r²SCAN+U gives CuCaO<sub>2</sub> (I4<sub>1</sub>/amd) a cell volume V of 386.9 Å³ and a number of atoms in the cell of 32.